Calculated properties

## Ta2As3 (#12)
rSCAN results
unit-cell volume (20 atoms): 384.1 Å³
volume per atom: 19.20 Å³

## In4AlSb5 (#44)
HSE03 results
volume of the conventional unit cell: 679.7 Å³
number of formula units Z: 2

## ScCoZn2 (#63)
r²SCAN results
unit cell volume (Z = 4): 244.0 Å³
volume per atom: 15.25 Å³

## Ti5Co (P4/mmm)
HSEsol results
cell volume V (6 atoms): 93.40 Å³

## Sr3W2O9 (#15)
r2SCANh results
unit cell volume (56 atoms): 719.6 Å³
volume per atom: 12.85 Å³

## Ru4Ga3Ge (#47)
r²SCAN results
unit cell volume: 107.9 Å³
number of formula units Z: 1

## TaNbTe4 (#1)
r2SCAN+rVV10 results
unit-cell volume (18 atoms): 479.5 Å³

## palladium silicide (#166)
PBEsol results
cell volume V (hexagonal axes): 261.7 Å³
number of atoms in the cell: 18